First-principles data

Formula; Space group; Functional; Remark; Wavenumber of the most imaginary phonon mode [cm^-1]
TlSe-type InGaTe2; I4/mcm; r2SCAN+rVV10; has imaginary modes; -43